F11 Fe1 Na1 Zr2 (C2/m, monoclinic) was studied in r2SCAN+U, where its T_MF equals 1.3 K and its Curie–Weiss θ equals -1.6 K. Fe2 Rb1 S3 (Cmcm, orthorhombic) was studied in r2SCAN, where its T_MF equals 1900 K, its Curie–Weiss θ equals -1530 K, its magnon band width equals 283 meV and its largest spin-wave velocity equals 95 km/s. Co1 La1 Mg1 (Cmcm, orthorhombic) was studied in r2SCAN, where its T_MF equals 1410 K and its Curie–Weiss θ equals 1210 K. Within r2SCAN, Ir1 K3 Na2 O6 (C2/m, monoclinic) is found to have a T_MF of 143 K, a Curie–Weiss θ of 143 K and a magnon band width of 67 meV.